Calculations on Sc₅As₄Te (space group Immm) with r²SCAN yield a conventional cell volume of 429.4 Å³ and a number of formula units Z of 2.
Calculations on RhIn₂ (space group Fm3̄m) with LDA yield a conventional cell volume of 241.2 Å³, a number of formula units Z of 4 and a volume per atom of 20.10 Å³.
With HSE06, we obtain for L12 Pt₃Sn (space group Pm3̄m) a conventional cell volume (4 atoms) of 64.70 Å³ and a volume per atom of 16.17 Å³.
Calculations on CaCoTeO₅ (space group C2/c) with HSE06 yield a conventional cell volume (32 atoms) of 423.9 Å³ and a volume per atom of 13.25 Å³.
Calculations on alpha-Al with PBEsol yield a conventional cell volume (4 atoms) of 64.69 Å³ and a volume per atom of 16.17 Å³.
With revTPSS, we obtain for CoNiB (space group Fmmm) a conventional cell volume (Z = 8) of 201.6 Å³ and a volume per atom of 8.398 Å³.
Calculations on Cd₃Zn₂SSe₄ (space group R3m) with HSE06 yield a conventional cell volume (hexagonal axes, 30 atoms) of 777.1 Å³.
Calculations on MgGaScSe₂Te₂ (space group C2) with r²SCAN yield a conventional cell volume (Z = 2) of 435.8 Å³ and a volume per atom of 31.13 Å³.
Calculations on BaPdCdGa (space group R3m) with optB86b-vdW yield a conventional cell volume (hexagonal axes, Z = 3) of 312.4 Å³.
With r²SCAN, we obtain for Sm₄O₄Se₃ (space group Amm2) a conventional cell volume (Z = 2) of 422.4 Å³.
Calculations on Sr₆Ga₂O (space group Fm3̄m) with WC yield a conventional cell volume of 1125 Å³ and a number of formula units Z of 4.
Calculations on SnGe₂Se₂Te (space group P3m1) with rev-vdW-DF2 yield a conventional cell volume of 156.2 Å³ and a number of formula units Z of 1.
Calculations on FeCoB2 (space group Amm2) with PBE yield a conventional cell volume of 62.96 Å³ and a number of formula units Z of 2.
Calculations on RaFe₂As₂ (space group I4/mmm) with r²SCAN yield a conventional cell volume (10 atoms) of 224.9 Å³.
Calculations on YGeSbTe₄ (space group I4̄m2) with r²SCAN yield a conventional cell volume of 454.7 Å³ and a number of formula units Z of 2.
With HSE06, we obtain for Na₃YCl₆ (space group R3̄) a conventional cell volume (hexagonal axes, 30 atoms) of 810.4 Å³.